{"compound": "Al2GaAs3", "space_group": "Cc", "system": "electrons", "method": "r2SCAN + SOC", "maximum power factor divided by relaxation time at 300 K with a Seebeck coefficient magnitude of at least 100 μV/K [×10¹⁰ W/(m K² s)]": 10, "maximum power factor divided by relaxation time at 600 K with a Seebeck coefficient magnitude of at least 100 μV/K [×10¹⁰ W/(m K² s)]": 45}
{"compound": "Y4Ba3O9", "space_group": "R32", "system": "electrons", "method": "HSE06 + SOC", "maximum power factor divided by relaxation time at 300 K with a Seebeck coefficient magnitude of at least 100 μV/K [×10¹⁰ W/(m K² s)]": 3.6}
{"compound": "cadmium orthoborate", "space_group": "Pnnm", "system": "electrons", "method": "r2SCAN + SOC", "maximum power factor divided by relaxation time at 600 K [×10¹⁰ W/(m K² s)]": 7.1, "maximum power factor divided by relaxation time at 900 K [×10¹⁰ W/(m K² s)]": 13}
{"compound": "bismuth oxytelluride", "space_group": "I4/mmm", "system": "electrons", "method": "HSE06 + SOC", "maximum power factor divided by relaxation time at 300 K with a Seebeck coefficient magnitude of at least 100 μV/K [×10¹⁰ W/(m K² s)]": 5.8, "maximum power factor divided by relaxation time at 600 K with a Seebeck coefficient magnitude of at least 100 μV/K [×10¹⁰ W/(m K² s)]": 19, "maximum power factor divided by relaxation time at 900 K with a Seebeck coefficient magnitude of at least 100 μV/K [×10¹⁰ W/(m K² s)]": 33}